Computed values

- W2MoSe6 (space group P3m1): r2SCAN and r2SCAN+rVV10 refractive index n⊥ for polarisation normal to c 3.803, nc 2.366